Calculated properties

When CsO₃Br (R3m) is calculated with r²SCAN, the unit cell volume (hexagonal axes, 15 atoms) is 302.4 Å³.
When LuAu₂ (I4/mmm) is calculated with HSEsol, the unit cell volume is 116.2 Å³ and the number of formula units Z is 2.
We ran r²SCAN on FeAu4Zn3 (P4/mmm) and found that its unit cell volume is 124.4 Å³ and its number of formula units Z is 1.
We ran GGA-PBEsol on Cu₂ZnGeSe₄ (copper zinc germanium selenide) (I-4) and found that its unit cell volume is 342.2 Å³, its number of formula units Z is 2 and its volume per atom is 21.39 Å³.
We ran DFT-LDA on tetradymite Bi₂Te₂S and found that its unit cell volume (hexagonal axes, Z = 3) is 453.2 Å³.
When Ni₂ZnAl (Fm-3m) is calculated with r²SCAN, the unit cell volume (16 atoms) is 186.4 Å³.
When AgAlSiTe₂Se₂ (C2) is calculated with r2SCAN+D4, the unit cell volume is 385.2 Å³ and the number of atoms in the cell is 14.
When BeHgMg₂S₄ (R3m) is calculated with MACE-MPA-0 (machine-learned potential), the unit cell volume (hexagonal axes, Z = 3) is 525.9 Å³ and the volume per atom is 21.91 Å³.
We ran GGA-PBEsol on Ca₃PSb (Pmm2) and found that its unit cell volume (Z = 1) is 168.3 Å³ and its volume per atom is 33.67 Å³.
We ran HSE06+D3(BJ) on PtH2Br2 (Cmmm) and found that its unit cell volume (10 atoms) is 173.0 Å³ and its volume per atom is 17.30 Å³.
We ran GGA-PBEsol on InGaAs₂ (P3m1) and found that its unit cell volume is 101.8 Å³ and its number of formula units Z is 1.
When InAlO₃ (Cmc2₁) is calculated with SevenNet-l3i5+D3(BJ) (machine-learned potential), the unit cell volume is 246.9 Å³, the number of formula units Z is 4 and the volume per atom is 12.35 Å³.